Computed values

Boltzmann equation in r2SCAN+rVV10 gives ZnIn₂SnN₄ (Pmn2₁, orthorhombic) (temperature: 300, grain: 20) a mean κ_lat at T = 300 K obtained by solving the phonon Boltzmann equation with r2SCAN force constants of 48.04 W m-1 K-1, a lowest directional κL at 300 K (r2SCAN, phonon BTE) of 46.10 W m-1 K-1, an anisotropy factor κ_lat(max)/κ_lat(min) at T = 300 K from the BTE with the r2SCAN meta-GGA of 1.09, a mean phonon Γ/ω at 300 K (r2SCAN BTE) of 0.40 %, a fraction of the phonon thermal conductivity carried by interband tunneling at 300 K (r2SCAN BTE) of 0.00 % and an average lattice thermal conductivity at 300 K for a grain size of 20 nm (r2SCAN+rVV10) of 7.5 W m-1 K-1.
Boltzmann equation in r2SCAN predicts that SnGe₂O₆ (P4₂/mnm, tetragonal) (temperature: 300, grain: 20) has a mean κ_lat at T = 300 K obtained by solving the phonon Boltzmann equation with r2SCAN force constants of 24.46 W m-1 K-1, a lowest directional κL at 300 K (r2SCAN, phonon BTE) of 22.69 W m-1 K-1, an anisotropy factor κ_lat(max)/κ_lat(min) at T = 300 K from the BTE with the r2SCAN meta-GGA of 1.23, a mean phonon Γ/ω at 300 K (r2SCAN BTE) of 0.99 %, a fraction of the phonon thermal conductivity carried by interband tunneling at 300 K (r2SCAN BTE) of 2.05 % and a mean phonon thermal conductivity κph at 300 K and 20 nm grain size calculated with the r2SCAN functional of 8 W m-1 K-1.